DFT results

When CuGe2 [C2/m, no. 12] is calculated with r²SCAN, the density of states within about 0.2 eV of the Fermi level is 0.357 states/eV per atom.
When silver bismuth tungstate [I-4, no. 82] is calculated with r²SCAN, the elastic constant (C16) is 14.7 GPa.
We ran r²SCAN on Pt8CaBaB2 [P6/mmm, no. 191] and found that its interband ε2 (3 eV) is 13 and its interband ε2 (5 eV) is 4.7.
When BiGeTe3 [P-31m, no. 162] is calculated with r2SCAN+rVV10, the bulk modulus is 24 GPa.
When C8H4N8Tl2 [C2/c] is calculated with r2SCAN+rVV10, the electrons per atom (filled shells, N 2p) is 3.3, the band centre from the valence band top (filled shells, N 2p) is -4.24 eV, the electrons per atom (filled shells, H 1s) is 0.7 and the band centre from the valence band top (filled shells, H 1s) is -5.80 eV.
When NbRhFeO6 [P4_2nm, no. 102] is calculated with HSE06, the sizes of the largest moments within atomic spheres (Fe) is 4.03 μB and the sizes of the largest moments within atomic spheres (Rh) is 0.55 μB.
We ran r²SCAN on the Y_Ca-O_F associate in cubic calcium difluoride (remark: the host may rearrange around O_F–Y_Ca(+2); the host may rearrange around O_F(+1)) and found that its binding energy (positive if they attract) (O_F(+1) + Y_Ca(+1) → O_F–Y_Ca(+2)) is -0.45 eV.
We ran r²SCAN on GaScSr2O5 [Ima2, no. 46] and found that its volume is 14.2 Å³/atom.
We ran r2SCAN+rVV10 on FrNa2NbS4 [I-42m] and found that its hole mass (in the ab plane) is 1.6 m_e and its hole mass (along c) is 3.5 m_e.
When ZrInCuSe3 [P2_1/m, no. 11] is calculated with r²SCAN, the field gradient Vzz (Cu) is 1.81 ×10²¹ V/m², the field gradient's asymmetry (Cu) is 0.02, the quadrupole coupling size (Cu) is 9.61 MHz, the highest NQR line (Cu) is 4.80 MHz, the field gradient Vzz (In) is 2.60 ×10²¹ V/m² and the field gradient's asymmetry (In) is 0.31.
When ScYS3 [Pnma, no. 62] (at 300 K) is calculated with r²SCAN, the frequency below which heat is carried in 100 nm grains (50%) is 75 cm-1 and the frequency below which heat is carried in 100 nm grains (90%) is 253 cm-1.
We ran MACE-MPA-0 (machine-learned potential) on GaYN2 [I-42d, no. 122] and found that its lowest optical phonon at the zone centre (negative if imaginary) is 147.1 cm⁻¹.